Calculations on CaGa4O7 [C2/c] with MS-B86bl (remark: doubtful: it includes the strain energy of another functional's geometry) yield a formation energy from the elements of -2.00 eV/atom.
With r2SCAN meta-GGA, we obtain for V3Fe5 [Cmmm] a log-log slope of magnetic moment versus volume of 1.64 and a hydrostatic bulk modulus of 141 GPa.
Calculations on antifluorite lithium oxide with rigid-ion Morse (force field) yield a lowest Γ-point phonon frequency excluding acoustic modes (imaginary reported as negative) of 487.4 cm-1.
Calculations on PbVO3Cl [Pnma] with r²SCAN+rVV10 yield a V/N of 15.6 Å3/atom.
With r²SCAN+SOC, we obtain for MoFeNi2 [I4/mmm] a magnetocrystalline anisotropy constant of 1.50 MJ/m³, a magneto-crystalline anisotropy energy E_MCA of 0.45 meV per magnetic atom, an anisotropy field of 8.8 T, a magnetic hardness parameter √(K/(μ₀M_s²)) of 3.21, a BH_max limit of 36 kJ/m³ and a spin magnetization of 0.43 T.
With DFT-LDA, we obtain for BaSc2Ag3 [P4/mmm] a computed band gap Eg of 0.00 eV.
Calculations on La3Ga4Ge4 [P2/m] with r2SCAN meta-GGA yield a formation energy from the elements of -0.70 eV/atom.
Calculations on a film of hexagonal HfB2(10-11) on orthorhombic BaTiO3(100) with r²SCAN+rVV10 (remark: this method failed a lab check: work of separation) yield a work of separation of 2.00 J/m2.
Calculations on ErBiCl6 [C2] with r²SCAN+rVV10 yield a V/N of 30.0 Å3/atom.
With r²SCAN+SOC, we obtain for tetragonal bismuth oxybromide [P4/nmm] a spin splitting of the valence band of 0.00 meV, a k-linear spin-splitting coefficient of the valence band of 0.00 eV Å, a spin-splitting energy ΔE (CB) of 0.00 meV and a conduction band spin splitting parameter αc of 0.00 eV Å.
Calculations on carbon diselenide [Cmce] with r²SCAN+D3(BJ) yield a me* of 1.13 mₑ.
Calculations on PbGe2S2Se [Cmc21] with HSE06 hybrid DFT (remark: without LO-TO splitting) yield a highest optical phonon frequency at Γ of 315 cm-1.
With r2SCAN meta-GGA, we obtain for CoNi2B [Pnma] a magnetic moment per atom of 0.48 μB per atom.
Calculations on Rb2CdFeCl6 [C2/m] with r²SCAN+U+rVV10 yield a number of electrons in occupied 3p states per Cl atom of 5.7 and a normalized first moment of the occupied Cl 3p projected density of states about the VBM of -2.28 eV.
With WC, we obtain for VRuP [F-43m] a V/N of 14.6 Å3/atom.
With r2SCAN meta-GGA, we obtain for FeAl2Se3S [P1] an energy above hull (E_hull) of 18 meV atom⁻¹, a cohesive energy per atom of 4.07 eV/atom and a theoretical density of 3.80 g/cm3.
Calculations on Ca2Ni12P7 [P-6] with r2SCAN meta-GGA yield a shear elastic modulus of 66.9 GPa, an elastic modulus (E) of 177 GPa, a Poisson's coefficient ν of 0.32, a theoretical density of 6.48 g/cm3, a hydrostatic bulk modulus of 168 GPa and an AU of 0.11.
With r2SCAN meta-GGA, we obtain for Sc3AlO6 [R-3] (temperature: 600 K) a median free path ℓ of the phonons that carry heat of 23 nm, a median heat-carrier speed of 4.7 km s⁻¹ and a τ_median of heat-conducting phonons of 4.5 ps.
Calculations on Zn2VO4 [Imma] with r²SCAN+U yield a bulk-to-shear modulus ratio of 2.90, a longitudinal sound velocity of 6.93 km s⁻¹, a transverse speed of sound of 3.37 km s⁻¹, a Debye sound velocity vD of 3.78 km s⁻¹, a Debye temp. of 513 K and a minimum lattice contribution to the thermal conductivity of 1.6 W m⁻¹ K⁻¹.
With r²SCAN+rVV10 with HSE06 band edges, we obtain for orthorhombic LaGaO3(100)/tetragonal BaO2(001) a valence-band edge of LaGaO3 above that of BaO2 of -1.04 eV and a conduction-band edge of LaGaO3 above that of BaO2 of 0.610 eV.
With r2SCAN meta-GGA, we obtain for MoCr8 [I4/mmm] an avg. Bader charge (Mo) of -0.42 e and an avg. Bader charge (Cr) of 0.05 e.
Calculations on O vacancy in Ga4SiO8 [C2/m] (site 4i at 0.35 0 0.54) with r²SCAN with HSE06 band edges (remark: further charges may be stable) yield a PL band width W(300 K) for hole capture by the 0 state of 0.66 eV.
With r²SCAN+rVV10 with HSE06 band edges, we obtain for Hf_Nb in K3NbSe4 [Pnma] (at the chemical potential limit most favorable to the defect) (remark: further charges may be stable) a formation energy in the +1 charge state with the Fermi level at the valence band maximum of 1.26 eV, a formation energy in the 0 charge state with the Fermi level at the valence band maximum of 0.74 eV and a formation energy in the -1 charge state with the Fermi level at the valence band maximum of 1.57 eV.
Calculations on the (110) surface of SbSeS5 [P1] with r²SCAN+rVV10 (remark: perhaps lowered by a distortion) yield a surface formation energy of 0.17 J/m2.